triclinic Hg2(H4TeO6)(H6TeO6)·2H2O (No. 2), (010) face, O termination above H (out of HO), H, O (out of HO), O, H (out of HO), H2Te, O (out of HO) and O, from the bulk band edges / HSE06 / E_vac − E_VBM 7.0 eV
tetragonal Pd7AuGa2 (No. 139) / r2SCAN / interband imaginary permittivity ε″ at 3 eV 11 / interband imaginary permittivity ε″ at 5 eV 5.6